r2SCAN+U gives Ba3Sr5Cu4Co4O24 (space group Cm) a formation energy relative to the convex hull of 138 meV/atom, a total DOS at the Fermi energy of 0.40 per eV per atom, a band value of the electronic specific heat coefficient of 37.6 mJ/(mol K²) and a D_calc of 6.08 g/cc.
r2SCAN gives HfNbCu2Si4 (space group P4mm) a formation energy relative to the convex hull of 4 meV/atom, a cohesive energy per atom of 5.37 eV/atom, a total DOS at the Fermi energy of 0.17 per eV per atom, a band value of the electronic specific heat coefficient of 3.20 mJ/(mol K²), a D_calc of 7.31 g/cc and a spin-orbit-corrected formation energy per atom of -0.464 eV/atom.
r2SCAN predicts that Mg8RuGa2 (space group C2/m) has a formation energy relative to the convex hull of 58 meV/atom, a cohesive energy per atom of 2.41 eV/atom, a total DOS at the Fermi energy of 0.39 per eV per atom, a band value of the electronic specific heat coefficient of 10.1 mJ/(mol K²) and a D_calc of 3.38 g/cc.
r2SCAN+U predicts that Bi12VO20 (space group I23) has a formation energy relative to the convex hull of 15 meV/atom, a total DOS at the Fermi energy of 0.22 per eV per atom, a band value of the electronic specific heat coefficient of 17.2 mJ/(mol K²), a D_calc of 8.86 g/cc and a spin-orbit-corrected formation energy per atom of -1.334 eV/atom.
r2SCAN predicts that MnCuZn4 (space group P4/mmm) has a formation energy relative to the convex hull of 39 meV/atom, a cohesive energy per atom of 2.24 eV/atom, a total DOS at the Fermi energy of 0.31 per eV per atom, a band value of the electronic specific heat coefficient of 4.38 mJ/(mol K²) and a D_calc of 7.75 g/cc.
r2SCAN predicts that La3YGa4 (space group P4/mmm) has a formation energy relative to the convex hull of 75 meV/atom, a cohesive energy per atom of 4.04 eV/atom, a total DOS at the Fermi energy of 0.42 per eV per atom, a band value of the electronic specific heat coefficient of 7.84 mJ/(mol K²) and a D_calc of 6.32 g/cc.
r2SCAN predicts that NbPt3Zn2 (space group P4/mmm) has a formation energy relative to the convex hull of 11 meV/atom, a cohesive energy per atom of 5.07 eV/atom, a total DOS at the Fermi energy of 0.35 per eV per atom, a band value of the electronic specific heat coefficient of 4.92 mJ/(mol K²), a D_calc of 15.1 g/cc and a spin-orbit-corrected formation energy per atom of -0.646 eV/atom.
r2SCAN+rVV10 predicts that Tc2O3Cl4 (space group C2/m) has a formation energy relative to the convex hull of 0.0 meV/atom, a cohesive energy per atom of 4.26 eV/atom, a total DOS at the Fermi energy of 0.11 per eV per atom, a band value of the electronic specific heat coefficient of 2.34 mJ/(mol K²) and a D_calc of 3.52 g/cc.
r2SCAN predicts that Li6CdPb (space group R-3m) has a formation energy relative to the convex hull of 19 meV/atom, a cohesive energy per atom of 1.96 eV/atom, a total DOS at the Fermi energy of 0.33 per eV per atom, a band value of the electronic specific heat coefficient of 6.24 mJ/(mol K²), a D_calc of 4.07 g/cc and a spin-orbit-corrected formation energy per atom of -0.296 eV/atom.
r2SCAN gives Y3Ni2AuIn3 (space group P-62m) a formation energy relative to the convex hull of 38 meV/atom, a cohesive energy per atom of 4.20 eV/atom, a total DOS at the Fermi energy of 0.57 per eV per atom, a band value of the electronic specific heat coefficient of 11.97 mJ/(mol K²), a D_calc of 8.10 g/cc and a spin-orbit-corrected formation energy per atom of -0.626 eV/atom.
r2SCAN predicts that TaWIr6 (space group P4/mmm) has a formation energy relative to the convex hull of 31 meV/atom, a cohesive energy per atom of 7.86 eV/atom, a total DOS at the Fermi energy of 0.38 per eV per atom, a band value of the electronic specific heat coefficient of 7.20 mJ/(mol K²), a D_calc of 21.5 g/cc and a spin-orbit-corrected formation energy per atom of -0.526 eV/atom.
r2SCAN predicts that VW2Mn5B2 (space group P4/mbm) has a formation energy relative to the convex hull of 133 meV/atom, a cohesive energy per atom of 5.07 eV/atom, a total DOS at the Fermi energy of 0.48 per eV per atom, a band value of the electronic specific heat coefficient of 11.2 mJ/(mol K²), a D_calc of 11.05 g/cc and a spin-orbit-corrected formation energy per atom of -0.153 eV/atom.
r2SCAN gives Y4Ag3In2 (space group C2/m) a formation energy relative to the convex hull of 70 meV/atom, a cohesive energy per atom of 3.72 eV/atom, a total DOS at the Fermi energy of 0.61 per eV per atom, a band value of the electronic specific heat coefficient of 12.96 mJ/(mol K²) and a D_calc of 6.88 g/cc.
r2SCAN+rVV10 predicts that La6Ge2PTe3 (space group C2/m) has a formation energy relative to the convex hull of 1 meV/atom, a cohesive energy per atom of 5.36 eV/atom, a total DOS at the Fermi energy of 0.24 per eV per atom, a band value of the electronic specific heat coefficient of 6.7 mJ/(mol K²), a D_calc of 6.05 g/cc and a spin-orbit-corrected formation energy per atom of -1.641 eV/atom.
r2SCAN gives Y2Fe2Rh2IrB4 (space group Fmmm) a formation energy relative to the convex hull of 65 meV/atom, a cohesive energy per atom of 6.08 eV/atom, a total DOS at the Fermi energy of 0.38 per eV per atom, a band value of the electronic specific heat coefficient of 9.8 mJ/(mol K²), a D_calc of 8.74 g/cc and a spin-orbit-corrected formation energy per atom of -0.595 eV/atom.
r2SCAN gives HfPd6Cu2 (space group C2/m) a formation energy relative to the convex hull of 75 meV/atom, a cohesive energy per atom of 4.70 eV/atom, a total DOS at the Fermi energy of 0.33 per eV per atom, a band value of the electronic specific heat coefficient of 7.02 mJ/(mol K²), a D_calc of 11.83 g/cc and a spin-orbit-corrected formation energy per atom of -0.393 eV/atom.
r2SCAN gives V3C (space group Pmmn) a formation energy relative to the convex hull of 60 meV/atom, a cohesive energy per atom of 5.78 eV/atom, a total DOS at the Fermi energy of 0.56 per eV per atom, a band value of the electronic specific heat coefficient of 5.32 mJ/(mol K²) and a D_calc of 5.94 g/cc.
r2SCAN predicts that MnRh5Al4 (space group P4/mmm) has a formation energy relative to the convex hull of 11 meV/atom, a cohesive energy per atom of 5.53 eV/atom, a total DOS at the Fermi energy of 0.16 per eV per atom, a band value of the electronic specific heat coefficient of 3.7 mJ/(mol K²) and a D_calc of 8.40 g/cc.
r2SCAN gives AgSe (space group C2/m) a formation energy relative to the convex hull of 36 meV/atom, a cohesive energy per atom of 2.77 eV/atom, a total DOS at the Fermi energy of 0.32 per eV per atom, a band value of the electronic specific heat coefficient of 1.50 mJ/(mol K²) and a D_calc of 7.05 g/cc.
r2SCAN+rVV10 predicts that SrSb2 (space group P21/m) has a formation energy relative to the convex hull of 0.0 meV/atom, a cohesive energy per atom of 3.33 eV/atom, a total DOS at the Fermi energy of 0.03 per eV per atom, a band value of the electronic specific heat coefficient of 0.21 mJ/(mol K²), a D_calc of 5.76 g/cc and a spin-orbit-corrected formation energy per atom of -0.820 eV/atom.
r2SCAN predicts that SrPt2 (space group Fd-3m) has a formation energy relative to the convex hull of 0.0 meV/atom, a cohesive energy per atom of 5.33 eV/atom, a total DOS at the Fermi energy of 0.67 per eV per atom, a band value of the electronic specific heat coefficient of 4.77 mJ/(mol K²), a D_calc of 13.27 g/cc and a spin-orbit-corrected formation energy per atom of -0.911 eV/atom. In experiments on it, the density is 13.65 g/cm³ (Cu2Mg type (C15)).
r2SCAN predicts that MnPt2Au (space group P4/mmm) has a formation energy relative to the convex hull of 38 meV/atom, a cohesive energy per atom of 4.91 eV/atom, a total DOS at the Fermi energy of 0.40 per eV per atom, a band value of the electronic specific heat coefficient of 3.76 mJ/(mol K²), a D_calc of 17.13 g/cc and a spin-orbit-corrected formation energy per atom of -0.403 eV/atom.
r2SCAN gives Mg2Au2Sn (space group P4/mbm) a formation energy relative to the convex hull of 90 meV/atom, a cohesive energy per atom of 3.14 eV/atom, a total DOS at the Fermi energy of 0.27 per eV per atom, a band value of the electronic specific heat coefficient of 3.15 mJ/(mol K²), a D_calc of 9.56 g/cc and a spin-orbit-corrected formation energy per atom of -0.445 eV/atom.
r2SCAN gives Ba2Au4In2Al (space group I4/mmm) a formation energy relative to the convex hull of 125 meV/atom, a cohesive energy per atom of 3.49 eV/atom, a total DOS at the Fermi energy of 0.42 per eV per atom, a band value of the electronic specific heat coefficient of 8.91 mJ/(mol K²), a D_calc of 9.37 g/cc and a spin-orbit-corrected formation energy per atom of -0.571 eV/atom.